Computed values

At the r2SCAN level, Ag2NiAl4 [R-3m] shows a unit cell volume (hexagonal axes, 21 atoms) of 332.1 Å³ and a volume per atom of 15.81 Å³.